Calculated properties

With DFT-r2SCAN, we obtain for CaZn$_2$Ga (Amm2) a real permittivity ε′ at 633 nm of -9.2 and an optical dielectric constant (imaginary part, 633 nm) of 23. Calculations on BaHfS3 (R-3c) with r2SCAN shifted to the HSE06 gap yield a n$_{⊥c}$ (λ = 589 nm) of 3.16 and a RI at 589 nm (along c) of 3.27. Calculations on AlBN2 (P3m1) with PET-OMat-S+D3(BJ) (machine-learned potential) yield a bulk modulus B of 251 GPa. With DFT-r2SCAN, we obtain for ScZrIr$_2$Ga$_4$ (Amm2) a modulus of rigidity of 49.8 GPa, a Young's modulus (Y) of 134 GPa, a transverse contraction ratio of 0.35, a density of 9.97 g/cm³, a hydrostatic bulk modulus of 140 GPa and an elastic anisotropy (universal index) of 1.8. With optB86b-vdW, we obtain for Zr$_2$ZnGe (P4/mmm) a DOS within ~0.2 eV of E$_F$ of 0.860 states/eV per atom and a ⟨v$_F$⟩ of 3.581 10⁵ m/s. Calculations on Na$_3$B$_6$O$_{10}$Cl (P2$_1$2$_1$2$_1$) with DFT-r2SCAN yield a mean atoms-in-molecules (AIM) basin volume for Na of 9.3 Å^3, a mean atoms-in-molecules (AIM) basin volume for B of 1.4 Å^3, a mean atoms-in-molecules (AIM) basin volume for O of 15.6 Å^3 and a mean atoms-in-molecules (AIM) basin volume for Cl of 39.4 Å^3. With optB88-vdW, we obtain for RhAl5 (P-62m) a DOS within ~0.2 eV of E$_F$ of 0.551 states/eV per atom. With DFT (LDA), we obtain for a (110)-oriented surface of MgNi$_2$Ga (P4/mmm) (4.1 Å film) an E$_{vac}$ − E$_F$ of 4.32 eV. With HSE06 + SOC, we obtain for Ba$_8$As$_5$F (I$\bar{4}$) a Seebeck coefficient S$_a$ of the undoped material at 900 K of -124 μV/K and a Seebeck tensor component S$_{cc}$ at 900 K without doping of -596 μV/K. With r2SCAN + SOC, we obtain for SrAgBi (P63/mmc) (remark: The undoped crystal's own electrons and holes change the coefficient by 10 μV/K or more up to 10¹⁹ per cm³ at 300 K, up to 10²⁰ at 600 K and up to 10²⁰ at 900 K, and the second set's often at heavier doping and lower temperature too. Those values, of which some even have their sign reversed, hang on the overlap, and on giving electrons and holes the same relaxation time. r2SCAN can close a real gap) a Seebeck coefficient S$_a$ of the undoped material at 300 K of -52 μV/K, a Seebeck coefficient S$_a$ of the undoped material at 600 K of -76 μV/K, a Seebeck coefficient S$_a$ of the undoped material at 900 K of -86 μV/K, a Seebeck tensor component S$_{cc}$ at 300 K without doping of -36 μV/K and a Seebeck tensor component S$_{cc}$ at 600 K without doping of -34 μV/K. Calculations on PdGe$_2$O$_6$ (P$\bar{3}$1m) with DFT-r2SCAN yield a cell volume per atom of 9.7 Å^3/atom. Calculations on perovskite yttrium orthoferrite with r2SCAN+U yield a mean force-constant self-term for Y of 214 N/m, a mean force-constant self-term for Fe of 254 N/m and a mean force-constant self-term for O of 178 N/m.